{"formula": "TlErMgBr6", "sg": "P-31c", "xc": "r2SCAN+rVV10", "Vzz at the Br nucleus [×10²¹ V/m²]": -10.7, "bromine electric field gradient (EFG) asymmetry parameter": 0.07, "unsigned quadrupole coupling constant (QCC) of Br [MHz]": 80.2, "position of the highest-frequency peak in the bromine NQR spectrum [MHz]": 40.1}
{"formula": "GdSBr", "sg": "P21/c, monoclinic", "xc": "r2SCAN+rVV10", "Vzz at the Gd nucleus [×10²¹ V/m²]": 9.29, "gadolinium electric field gradient (EFG) asymmetry parameter": 0.78, "unsigned quadrupole coupling constant (QCC) of Gd [MHz]": 285, "position of the highest-frequency peak in the gadolinium NQR spectrum [MHz]": 157, "Vzz at the S nucleus [×10²¹ V/m²]": -1.26, "sulfur electric field gradient (EFG) asymmetry parameter": 0.89}
{"formula": "BaAg2SiSe3S", "sg": "Cm, monoclinic", "xc": "r2SCAN+rVV10", "Vzz at the Ag nucleus [×10²¹ V/m²]": 10.7, "silver electric field gradient (EFG) asymmetry parameter": 0.02, "Vzz at the Ba nucleus [×10²¹ V/m²]": -2.49, "barium electric field gradient (EFG) asymmetry parameter": 0.72, "unsigned quadrupole coupling constant (QCC) of Ba [MHz]": 14.2, "position of the highest-frequency peak in the barium NQR spectrum [MHz]": 7.68}
{"formula": "NaHoS2", "sg": "R-3m, rhombohedral", "xc": "r²SCAN", "Vzz at the Na nucleus [×10²¹ V/m²]": -0.159, "sodium electric field gradient (EFG) asymmetry parameter": 0.00, "unsigned quadrupole coupling constant (QCC) of Na [MHz]": 0.401, "position of the highest-frequency peak in the sodium NQR spectrum [MHz]": 0.200, "Vzz at the S nucleus [×10²¹ V/m²]": -0.04, "sulfur electric field gradient (EFG) asymmetry parameter": 0.00}
{"formula": "Ag6Mo2O7ClF3", "sg": "P3m1, trigonal", "xc": "r²SCAN", "Vzz at the Cl nucleus [×10²¹ V/m²]": 1.54, "chlorine electric field gradient (EFG) asymmetry parameter": 0.00, "unsigned quadrupole coupling constant (QCC) of Cl [MHz]": 3.04, "position of the highest-frequency peak in the chlorine NQR spectrum [MHz]": 1.52, "Vzz at the F nucleus [×10²¹ V/m²]": 6.06, "fluorine electric field gradient (EFG) asymmetry parameter": 0.22}
{"formula": "Ba2SrCaCu", "sg": "P4/mmm, tetragonal", "xc": "r²SCAN", "Vzz at the Cu nucleus [×10²¹ V/m²]": -3.02, "copper electric field gradient (EFG) asymmetry parameter": 0.00, "unsigned quadrupole coupling constant (QCC) of Cu [MHz]": 16.1, "position of the highest-frequency peak in the copper NQR spectrum [MHz]": 8.04}
{"formula": "Y6Rh5In", "sg": "Immm, orthorhombic", "xc": "r²SCAN", "Vzz at the In nucleus [×10²¹ V/m²]": -2.12, "indium electric field gradient (EFG) asymmetry parameter": 0.11, "unsigned quadrupole coupling constant (QCC) of In [MHz]": 39.5, "position of the highest-frequency peak in the indium NQR spectrum [MHz]": 6.58}
{"formula": "Sc6CoTe2", "sg": "P-62m", "xc": "r²SCAN", "Vzz at the Co nucleus [×10²¹ V/m²]": 2.62, "cobalt electric field gradient (EFG) asymmetry parameter": 0.00, "unsigned quadrupole coupling constant (QCC) of Co [MHz]": 26.6, "position of the highest-frequency peak in the cobalt NQR spectrum [MHz]": 5.69, "Vzz at the Te nucleus [×10²¹ V/m²]": -9.43, "tellurium electric field gradient (EFG) asymmetry parameter": 0.00}
{"formula": "CaGe4O9", "sg": "C2, monoclinic", "xc": "r²SCAN", "Vzz at the Ca nucleus [×10²¹ V/m²]": 4.41, "calcium electric field gradient (EFG) asymmetry parameter": 0.19, "unsigned quadrupole coupling constant (QCC) of Ca [MHz]": 4.35, "position of the highest-frequency peak in the calcium NQR spectrum [MHz]": 0.930}
{"formula": "Eu2MgSi2O7", "sg": "P-421m, tetragonal", "xc": "r²SCAN", "Vzz at the Eu nucleus [×10²¹ V/m²]": -12.2, "europium electric field gradient (EFG) asymmetry parameter": 0.05, "unsigned quadrupole coupling constant (QCC) of Eu [MHz]": 266, "position of the highest-frequency peak in the europium NQR spectrum [MHz]": 79.7, "Vzz at the Mg nucleus [×10²¹ V/m²]": 1.34, "magnesium electric field gradient (EFG) asymmetry parameter": 0.00}
{"formula": "LiTlCd2Br6", "sg": "C2/c, monoclinic", "xc": "r2SCAN+rVV10", "Vzz at the Li nucleus [×10²¹ V/m²]": -0.053, "lithium electric field gradient (EFG) asymmetry parameter": 0.15, "unsigned quadrupole coupling constant (QCC) of Li [MHz]": 0.052, "position of the highest-frequency peak in the lithium NQR spectrum [MHz]": 0.026, "Vzz at the Tl nucleus [×10²¹ V/m²]": -9.91, "thallium electric field gradient (EFG) asymmetry parameter": 0.33}
{"formula": "Ba2Mg2Bi2Sb", "sg": "C2/m, monoclinic", "xc": "r2SCAN+rVV10", "Vzz at the Sb nucleus [×10²¹ V/m²]": 13.8, "antimony electric field gradient (EFG) asymmetry parameter": 0.07, "unsigned quadrupole coupling constant (QCC) of Sb [MHz]": 181, "position of the highest-frequency peak in the antimony NQR spectrum [MHz]": 54.2}
{"formula": "Fe2Pt5Ge", "sg": "Pbam, orthorhombic", "xc": "r²SCAN", "Vzz at the Fe nucleus [×10²¹ V/m²]": 6.26, "Vzz at the Ge nucleus [×10²¹ V/m²]": 7.11, "germanium electric field gradient (EFG) asymmetry parameter": 0.18, "unsigned quadrupole coupling constant (QCC) of Ge [MHz]": 33.7, "position of the highest-frequency peak in the germanium NQR spectrum [MHz]": 5.61}
{"formula": "Y2FeRhAl4", "sg": "Amm2", "xc": "r²SCAN", "Vzz at the Fe nucleus [×10²¹ V/m²]": -2.48, "iron electric field gradient (EFG) asymmetry parameter": 0.04, "Vzz at the Rh nucleus [×10²¹ V/m²]": -1.76, "rhodium electric field gradient (EFG) asymmetry parameter": 0.19}
{"formula": "Sr2Pt6SiP", "sg": "R-3m, rhombohedral", "xc": "r²SCAN", "Vzz at the Sr nucleus [×10²¹ V/m²]": -3.13, "strontium electric field gradient (EFG) asymmetry parameter": 0.00, "unsigned quadrupole coupling constant (QCC) of Sr [MHz]": 23.1, "position of the highest-frequency peak in the strontium NQR spectrum [MHz]": 3.85, "Vzz at the Si nucleus [×10²¹ V/m²]": -4.55, "silicon electric field gradient (EFG) asymmetry parameter": 0.00}
{"formula": "W11MoO36", "sg": "Pmmm, orthorhombic", "xc": "r²SCAN", "Vzz at the Mo nucleus [×10²¹ V/m²]": -4.16, "molybdenum electric field gradient (EFG) asymmetry parameter": 0.62, "unsigned quadrupole coupling constant (QCC) of Mo [MHz]": 2.21, "position of the highest-frequency peak in the molybdenum NQR spectrum [MHz]": 0.623}
{"formula": "TiWB4", "sg": "Immm, orthorhombic", "xc": "r²SCAN", "Vzz at the Ti nucleus [×10²¹ V/m²]": 2.00, "titanium electric field gradient (EFG) asymmetry parameter": 0.59, "unsigned quadrupole coupling constant (QCC) of Ti [MHz]": 11.9, "position of the highest-frequency peak in the titanium NQR spectrum [MHz]": 2.46, "Vzz at the W nucleus [×10²¹ V/m²]": -8.75, "tungsten electric field gradient (EFG) asymmetry parameter": 0.64}
{"formula": "Sc4CoNi2Au", "sg": "R-3m, rhombohedral", "xc": "r²SCAN", "Vzz at the Co nucleus [×10²¹ V/m²]": 1.06, "cobalt electric field gradient (EFG) asymmetry parameter": 0.00, "unsigned quadrupole coupling constant (QCC) of Co [MHz]": 10.7, "position of the highest-frequency peak in the cobalt NQR spectrum [MHz]": 2.30, "nickel electric field gradient (EFG) asymmetry parameter": 0.00}
{"formula": "NaAc2TaO6", "sg": "P21/c, monoclinic", "xc": "r²SCAN", "Vzz at the Ta nucleus [×10²¹ V/m²]": 4.76, "tantalum electric field gradient (EFG) asymmetry parameter": 0.69, "unsigned quadrupole coupling constant (QCC) of Ta [MHz]": 365, "position of the highest-frequency peak in the tantalum NQR spectrum [MHz]": 74.2}
{"formula": "Y2Fe5B4", "sg": "Fmmm, orthorhombic", "xc": "r²SCAN", "Vzz at the Y nucleus [×10²¹ V/m²]": -8.37, "yttrium electric field gradient (EFG) asymmetry parameter": 0.55, "Vzz at the B nucleus [×10²¹ V/m²]": 0.81, "boron electric field gradient (EFG) asymmetry parameter": 0.35, "unsigned quadrupole coupling constant (QCC) of B [MHz]": 0.797, "position of the highest-frequency peak in the boron NQR spectrum [MHz]": 0.407}
{"formula": "Y2Pd12Sn7", "sg": "P-3", "xc": "r²SCAN", "Vzz at the Y nucleus [×10²¹ V/m²]": -3.48, "yttrium electric field gradient (EFG) asymmetry parameter": 0.00}
{"formula": "Mg2Au4Ga", "sg": "C2/m, monoclinic", "xc": "r²SCAN", "Vzz at the Mg nucleus [×10²¹ V/m²]": 1.03, "magnesium electric field gradient (EFG) asymmetry parameter": 0.21, "unsigned quadrupole coupling constant (QCC) of Mg [MHz]": 4.94, "position of the highest-frequency peak in the magnesium NQR spectrum [MHz]": 1.47, "Vzz at the Ga nucleus [×10²¹ V/m²]": -4.09, "gallium electric field gradient (EFG) asymmetry parameter": 0.19}
{"formula": "Ti2CuZn6", "sg": "Cmmm, orthorhombic", "xc": "r²SCAN", "Vzz at the Ti nucleus [×10²¹ V/m²]": -3.12, "titanium electric field gradient (EFG) asymmetry parameter": 0.87, "unsigned quadrupole coupling constant (QCC) of Ti [MHz]": 18.6, "position of the highest-frequency peak in the titanium NQR spectrum [MHz]": 3.66, "Vzz at the Cu nucleus [×10²¹ V/m²]": -0.74, "copper electric field gradient (EFG) asymmetry parameter": 0.54}
{"formula": "Sr7CaMn2Fe6O24", "sg": "Amm2", "xc": "r2SCAN+U", "Vzz at the Ca nucleus [×10²¹ V/m²]": -0.75, "calcium electric field gradient (EFG) asymmetry parameter": 0.87, "unsigned quadrupole coupling constant (QCC) of Ca [MHz]": 0.742, "position of the highest-frequency peak in the calcium NQR spectrum [MHz]": 0.146, "Vzz at the Mn nucleus [×10²¹ V/m²]": 1.21, "manganese electric field gradient (EFG) asymmetry parameter": 0.04}